Calculated properties

Compound; Symmetry; Method; Remark; Result
silver gallium aluminum sulfide Ag2GaAlS4; I-4, No. 82; r2SCAN; -; unit cell volume (16 atoms) 341.9 Å³
BaPtAs; P-6m2; PBEsol; -; "unit cell volume 75.72 Å³; number of formula units Z 1"
CdSnO3; R32; PBE; -; unit cell volume (hexagonal axes, 30 atoms) 404.7 Å³
barium tin fluoride BaSnF6; R-3, No. 148; SOGGA11; doubtful; "unit cell volume (hexagonal axes, Z = 3) 470.6 Å³; volume per atom 19.61 Å³"